DFT results

Hf2CSn in R3m by r2SCAN meta-GGA -> density of states within about 0.2 eV of the Fermi level 0.331 states/eV per atom, mean Fermi velocity 6.721 10⁵ m/s, Drude plasma energy (mean over directions) 5.257 eV, Drude plasma energy (in the basal plane) 6.061 eV, Drude plasma energy (along c) 3.074 eV, resistivity times mean free path, ρλ (mean over directions) 14.72 10⁻¹⁶ Ω m²
Ni₃Co₄Pt in Pmm2, orthorhombic by r2SCAN meta-GGA -> density of states within about 0.2 eV of the Fermi level 0.937 states/eV per atom, spin polarisation near the Fermi level -70.33 %, largest spin moment on one atom 1.974 μB
1T-TiSe2 in P-3m1, +2.4% uniaxial strain along [11-20] by HSE06+D3(BJ) -> density of states within about 0.2 eV of the Fermi level 0.085 states/eV per atom
Cu₂PdCoN in P4/mmm, tetragonal, -4.5% biaxial strain parallel to (001), zero out-of-plane strain by DFT (PBEsol) (remark: doubtful) -> density of states within about 0.2 eV of the Fermi level 0.652 states/eV per atom, energy relative to the unstrained cell 71.10 meV/atom
In₃ZnY₂ in Cm, monoclinic, lattice fixed to that of Ca₂ZnIn₃ by AM05 -> density of states within about 0.2 eV of the Fermi level 0.572 states/eV per atom
PbBaAsCl in Pmm2, orthorhombic by BEEF-vdW -> density of states within about 0.2 eV of the Fermi level 0.216 states/eV per atom
Rh₄VMg₃ in P4/mmm, tetragonal by MS1 -> density of states within about 0.2 eV of the Fermi level 0.291 states/eV per atom
Ni₅Mn, thin film exposing the (10-10) face, thickness ≈ 7 Å, indexed as {11-20} in the underlying hexagonal cell by BLYP -> density of states within about 0.2 eV of the Fermi level 1.569 states/eV per atom, spin polarisation near the Fermi level -49.26 %, largest spin moment on one atom 3.078 μB
AgPd₂Mg₇ (11-20) in P3m1, trigonal, 9.2-Å-thick slab by HSE06 hybrid DFT (remark: doubtful) -> density of states within about 0.2 eV of the Fermi level 0.334 states/eV per atom
Al₅Ni₃PtIr in P4mm, tetragonal by BEEF-vdW -> density of states within about 0.2 eV of the Fermi level 0.351 states/eV per atom
VTiGe (101) in P4/nmm, tetragonal, 9.5-Å-thick slab by r2SCAN meta-GGA -> density of states within about 0.2 eV of the Fermi level 0.880 states/eV per atom
InZnMg in P-62m, hexagonal by r2SCAN-L -> density of states within about 0.2 eV of the Fermi level 0.318 states/eV per atom
Al3N2Sb in P3m1, on the lattice of Al3N2As by DFT (PBEsol) -> density of states within about 0.2 eV of the Fermi level 0.416 states/eV per atom
CuAg₂Au₅ (100) in I4/mmm, tetragonal, 10.0-Å-thick slab by r2SCAN meta-GGA (remark: doubtful) -> density of states within about 0.2 eV of the Fermi level 0.278 states/eV per atom
CoSmSi in P4/nmm, tetragonal, at p = 9 GPa by DFT-LDA -> density of states within about 0.2 eV of the Fermi level 3.646 states/eV per atom, spin polarisation near the Fermi level 82.30 %, largest spin moment on one atom 5.512 μB
Pd₃CuSr₂P₄ in P-4m2, tetragonal, +3% (001) biaxial strain by revTPSS (remark: doubtful) -> density of states within about 0.2 eV of the Fermi level 0.409 states/eV per atom